compound & symmetry & functional & volume [Å³/atom] \\
\hline
VNa3Se4 & No. 217 & DFT-PBEsol & 23.9 \\
Cu4Tm3Si4 & No. 71 & DFT-r2SCAN & 16.7 \\